Computed values

Q: What does DFT (r2SCAN) give for AlCuMg (Imma) (at p = 20 GPa)?
A: The lowest zone-center optical phonon frequency (negative if imaginary) is 129.8 1/cm.

Q: What does a learned potential give for amorphous Ga$_{0.12}$As$_{0.37}$Te$_{0.281}$Se$_{0.229}$?
A: The density is 4.928 g/cm^3, the number of atoms per unit volume is 32.975 atoms/nm³ and the average number of nearest neighbors per atom is 2.722.

Q: What does hybrid DFT (HSE06) give for Te$_{\mathrm{Se}}$ in CoHf$_6$Se$_2$ (P31m) (on 1 of 6 sublattice sites)?
A: The substitution energy E$_{sub}$ is 0.72 eV.

Task: estimate the DFT (r2SCAN) result for the (10-10) surface of Ti$_3$InN$_2$ (P6$_3$/mmc).
Answer: non-dissociative H$_2$O adsorption energy with the r2SCAN functional -0.79 eV

Task: estimate the r²SCAN+rVV10 result for Au$_3$CuTe$_2$ (R-3m).
Answer: elastic constant C$_{11}$ 46.4 GPa, elastic constant C$_{12}$ 29.8 GPa, elastic constant C$_{13}$ 26.6 GPa, elastic constant C$_{33}$ 75.4 GPa, elastic constant C$_{44}$ 3.4 GPa and elastic constant C$_{14}$ 5.8 GPa

Q: What does DFT (r2SCAN) give for Nb$_3$Cu$_2$O$_{10}$ (Pbcn) (remark: the magnetic order is undecided)?
A: The magnetic moment per atom is 0.20 μ_B/atom.

Task: estimate the r²SCAN shifted to the HSE06 gap result for RbKPb2F6 (Amm2).
Answer: direct-transition absorption onset at α = 1 × 10⁴ cm⁻¹ 5.17 eV, calculated absorption threshold measured from the band-gap energy 0.61 eV, direct-transition absorption onset at α = 10 × 10⁴ cm⁻¹ 5.48 eV, direct optical absorption coefficient α at λ = 589 nm 0.00 per μm and limiting efficiency of a 0.5-micrometre-thick solar cell based on the direct absorption spectrum 0.0 %

Q: What does DFT (PBEsol) give for Rh$_2$NiMg$_3$ (Cmmm)?
A: The volume per atom is 14.3 Å³/atom.

Task: estimate the DFT (r2SCAN) result for YHf3N3 (I4132).
Answer: magnetic moment per atom 0.00 μ_B/atom

Q: What does DFT (r2SCAN) give for Pt$_4$Co$_3$Fe (Pmma)?
A: The DOS(E$_F$) is 0.44 per eV per atom.

Q: What does DFT (r2SCAN) give for Ca2Au5Al2 (P4/mmm)?
A: The spectral extent of optical hyperbolicity is 0.00 eV and the average interband ε₂ between 800 and 2500 nm is 41.

Q: What does hybrid DFT (HSE06) give for Mg2VO2(BO3) (Pbam)?
A: The calculated E$_g$^dir is 2.96 eV.

Q: What does r²SCAN+rVV10 give for I-42d CuInS$_2$ (110) with a R-3m RbLaO$_2$ (10-14) overlayer?
A: The interfacial work of separation is 0.705 J m⁻², the smallest cross-interface atomic separation is 2.04 Å and the potential step due to the interface dipole is -1.89 eV.

Q: What does DFT (r2SCAN) give for AuAgPd$_2$Sc$_4$ (R-3m)?
A: The spectral extent of optical hyperbolicity is 0.00 eV and the average interband ε₂ between 800 and 2500 nm is 12.

Task: estimate the r²SCAN+rVV10 result for MgNaCsTe$_2$ (C2/m).
Answer: electron effective mass along [010] 0.22 m0, conduction-band effective mass at 12° from the a axis 0.31 m0 and m$_e$* (12° from c*) 0.32 m0

Task: estimate the DFT (r2SCAN) result for Al$_5$Er$_3$O$_{12}$ garnet.
Answer: average volume of erbium atoms by Bader partitioning 12.0 Å³, average volume of aluminum atoms by Bader partitioning 3.4 Å³ and average volume of oxygen atoms by Bader partitioning 13.3 Å³

Task: estimate the r²SCAN with HSE06 band edges result for interstitial H in 2H-CuScO2 (P63/mmc).
Answer: no. of unpaired electrons for defect charge +1 0.00, no. of unpaired electrons for defect charge 0 1 and no. of unpaired electrons for defect charge -1 0.00

Task: estimate the hybrid DFT (HSE06) result for a Ga$_{\mathrm{Zr}}$-Si$_{\mathrm{Zr}}$ pair in monoclinic ZrO$_2$ (P2$_1$/c) (remark: some electrons of Ga_Zr–Si_Zr(-3) may be the host's own; the host may rearrange around Ga_Zr–Si_Zr(-3); some electrons of Si_Zr(-2) may be the host's own; a level of Ga_Zr–Si_Zr may be missing).
Answer: binding energy E$_b$ (Ga$_{\mathrm{Zr}}^{-}$ + Si$_{\mathrm{Zr}}^{2-}$ -> (Ga$_{\mathrm{Zr}}$–Si$_{\mathrm{Zr}}$)$^{3-}$, isolated defects minus complex) 0.04 eV

Q: What does DFT (r2SCAN) give for Ta2Co3Ni2 (C2/m)?
A: The number of 5d electrons per tantalum atom in filled states is 4.2, the band center ε_5d − E$_F$ of occupied Ta states is -3.12 eV, the number of 3d electrons per cobalt atom in filled states is 7.8, the band center ε_3d − E$_F$ of occupied Co states is -2.36 eV, the number of 3d electrons per nickel atom in filled states is 8.8 and the band center ε_3d − E$_F$ of occupied Ni states is -2.20 eV.

Task: estimate the DFT (r2SCAN) result for SnAl$_3$Ca$_2$ (R-3m).
Answer: modulus of rigidity 38.2 GPa, tensile modulus 93.2 GPa, Poisson coefficient 0.22, density 3.43 g/cm^3, B 53.8 GPa and Ranganathan–Ostoja-Starzewski anisotropy index 0.55

Q: What does r²SCAN+U give for Ni$_2$PbRb$_3$F$_9$ (P-3m1)?
A: The energy above the hull (EAH) is 24 meV atom⁻¹, the density is 5.24 g/cm^3 and the formation energy with SOC is -2.628 eV/atom.

Task: estimate the hybrid DFT (HSE06) result for Al$_5$NPAs$_3$ (Imm2).
Answer: density 3.512 g/cm^3, average nearest-neighbour interatomic distance 2.287 Å, a 3.815 Å, lattice parameter b 3.815 Å, unit-cell parameter c 26.30 Å and average distance from the Al site to its first coordination shell 2.309 Å

Task: estimate the r²SCAN+rVV10 result for Zn3Ga2Te6 (C2).
Answer: rate of change of the band gap with pressure 13.4 meV/GPa, calculated bandgap volume deformation potential α$_V$ -0.55 eV, calculated dE_g^dir/d ln V -2.02 eV and B 41.3 GPa

Q: What does HSE06+SOC give for AuCuS$_4$ (P2/c)?
A: The ratio of electrical conductivity to relaxation time at 600 K without doping is 0.0067 ×10¹⁸ per Ω m s and the ratio of electrical conductivity to relaxation time at 900 K without doping is 0.14 ×10¹⁸ per Ω m s.

Q: What does vdW-DF-cx give for HfPtGe (Pnma)?
A: The heat of formation is -0.95 eV/atom.

Q: What does DFT (r2SCAN) give for Rb$_2$GeSeTe (P2$_1$/m)?
A: The lowest zone-center optical phonon frequency (negative if imaginary) is 25.04 1/cm, the one-third of the trace of the high-frequency dielectric tensor is 5.052 and the mean long-wavelength refractive index is 2.248.

Q: What does DFT (r2SCAN) give for Ba5LaPd4 (C2/m)?
A: The elastic constant C$_{44}$ is 10.6 GPa, the elastic constant C$_{55}$ is 8.7 GPa, the elastic constant C$_{66}$ is 10.1 GPa, the elastic constant C$_{15}$ is 2.2 GPa, the elastic constant C$_{25}$ is -1.6 GPa and the elastic constant C$_{35}$ is -2.8 GPa.

Q: What does DFT (r2SCAN) give for Sc2WO6 (P42/mnm) (at 600 K)?
A: The frequency ω at which the normalized cumulative κ$_L$ reaches 50% is 77 1/cm and the frequency ω at which the normalized cumulative κ$_L$ reaches 90% is 244 1/cm.

Q: What does r²SCAN with HSE06 band edges give for F$_{\mathrm{O}}$ in TiGeO$_4$ (Cmmm) (Wyck. 4h, x/a = 0.2, y/b = 0, z/c = 0.5, allowed chemical potentials that minimize the defect's E$_f$) (remark: further charges may be stable)?
A: The E$_{form}$ at the VBM (q = +1) is -2.40 eV.

Task: estimate the DFT (r2SCAN) result for RuMnCaGe$_2$ (I-4m2) (remark: metallic, and in good metals electrons carry most of the heat).
Answer: B/G ratio 1.78, longitudinal sound velocity 5.15 km/s, transverse acoustic velocity 2.92 km/s, v$_m$ 3.24 km/s, Debye temperature 369 K and κ$_L$,min 0.89 W/(m K)

Q: What does r²SCAN+rVV10 give for TcNaRbBr$_6$ (P-31c)?
A: The hole effective mass in the ab plane is 12 m0 and the m$_h$* along c is 21 m0.

Task: estimate the DFT (r2SCAN) result for Ta$_2$SnSrO$_7$ (I-4m2).
Answer: number of 2p electrons per oxygen atom in filled states 5.0 and mean energy of the filled oxygen 2p states measured from the valence band edge -4.36 eV